DFT results

Q: What does r²SCAN give for PaPuGe₂O₈ [I-4m2, no. 119]?
A: The conduction-band effective mass parallel to the ab plane is 39 m_e and the effective mass of electrons along the crystallographic c axis is 16 m_e.

Q: What does r²SCAN give for BaSnF₄ [Amm2, no. 38]?
A: The calculated smallest direct gap is 4.64 eV and the bandgap calculated with spin–orbit coupling (SOC) is 3.50 eV.

Task: estimate the r²SCAN result for LiZn₃F₈ [Cm, no. 8].
Answer: Drude plasma frequency 1.18 eV, Fermi velocity vF (rms) 1.69 ×10⁵ m/s, ρ0 × λ 67.7 ×10⁻¹⁶ Ω m², minimum plasma frequency 0.33 eV, largest intraband plasma frequency 1.92 eV and ρ0λ along the best axis 26.2 ×10⁻¹⁶ Ω m²

Q: What does r2SCAN+rVV10 give for C24H24B2O6 [P-1]?
A: The Pugh ratio (K/G) is 1.97, the longitudinal sound velocity is 4.21 km s⁻¹, the sound velocity vT (shear mode) is 2.32 km s⁻¹, the mean sound speed is 2.58 km s⁻¹, the θD is 372 K and the minimum lattice thermal conductivity is 1.2 W m⁻¹ K⁻¹.